Calculations on Pd4 Sn6 Y1 (I-42m) with DFT-r2SCAN yield a mean interband ε2 from 800 to 2500 nm of 37. Calculations on Cr4 Pd1 V5 (P4/mmm) with DFT-r2SCAN yield a mean interband ε2 from 800 to 2500 nm of 38. Calculations on Ga2 Mg1 Y1 Zn2 (P-3m1) with DFT-r2SCAN yield a mean interband ε2 from 800 to 2500 nm of 19. With DFT-r2SCAN, we obtain for Ti2PdAs2 (P63/mmc) a mean interband ε2 from 800 to 2500 nm of 38. With DFT-r2SCAN, we obtain for Hf1 In1 Zn2 (P4/mmm) a mean interband ε2 from 800 to 2500 nm of 18. With DFT-r2SCAN, we obtain for Ba1 Ge1 Pd2 (Cmcm) a mean interband ε2 from 800 to 2500 nm of 20. With DFT-r2SCAN, we obtain for Al1 N2 Sn1 Ti4 (P-6m2) a mean interband ε2 from 800 to 2500 nm of 33. With DFT-r2SCAN, we obtain for Au9 Mg2 Zn1 (P4/mmm) a mean interband ε2 from 800 to 2500 nm of 18. With DFT-r2SCAN, we obtain for Ru2 Sb2 Y1 (I4/mmm) a mean interband ε2 from 800 to 2500 nm of 21. Calculations on As1 C2 Hf4 (Cmcm) with DFT-r2SCAN yield a mean interband ε2 from 800 to 2500 nm of 31. Calculations on Ge2 Ni1 Rh1 (Pmc2_1) with DFT-r2SCAN yield a mean interband ε2 from 800 to 2500 nm of 22. Calculations on Ag4 Al1 Au4 (I4/mmm) with DFT-r2SCAN yield a mean interband ε2 from 800 to 2500 nm of 33. Calculations on Ba3 Cu2 Si4 (C2/m) with DFT-r2SCAN yield a mean interband ε2 from 800 to 2500 nm of 18. With DFT-r2SCAN, we obtain for Ni1 Rh4 Ti1 Zn2 (P4/mmm) a mean interband ε2 from 800 to 2500 nm of 44. Calculations on Cu4 Ni5 (I4/mmm) with DFT-r2SCAN yield a mean interband ε2 from 800 to 2500 nm of 37. Calculations on Au6 Cu2 Ge1 (C2/m) with DFT-r2SCAN yield a mean interband ε2 from 800 to 2500 nm of 59. With DFT-r2SCAN, we obtain for TiCrAs (P-62m) a mean interband ε2 from 800 to 2500 nm of 30. With DFT-r2SCAN, we obtain for Sc1 Y5 Zn6 (Cmmm) a mean interband ε2 from 800 to 2500 nm of 14. With DFT-r2SCAN, we obtain for Pt1 Ru2 Sc4 Sn1 (R-3m) a mean interband ε2 from 800 to 2500 nm of 52. Calculations on ZrPdAl (P-62m) with DFT-r2SCAN yield a mean interband ε2 from 800 to 2500 nm of 32. Calculations on Co1 Ho1 Si2 (Cmcm) with DFT-r2SCAN yield a mean interband ε2 from 800 to 2500 nm of 24. Calculations on Al3 Au8 In2 (Cmmm) with DFT-r2SCAN yield a mean interband ε2 from 800 to 2500 nm of 60. With DFT-r2SCAN, we obtain for Ba2Pt5Si (I4mm) a mean interband ε2 from 800 to 2500 nm of 16. Calculations on Ta (P6_3/mmc) with DFT-r2SCAN yield a mean interband ε2 from 800 to 2500 nm of 43.